First-principles data

Crystal & Symmetry & System & Theory & Remark & Result \\
\hline
wurtzite AlN & P6$_{3}$mc & substitutional Hf on the Al site & HSE06 & another spin is within 0.1 eV & magnetic moment (q = -1) 2 Bohr magnetons \\
TlTaP$_{2}$O$_{8}$ & P$\bar{3}$m1 & - & r2SCAN & - & P–O nearest-neighbor distance 1.48 angstrom; Ta–O nearest-neighbor distance 1.95 angstrom; Tl–O nearest-neighbor distance 3.13 angstrom \\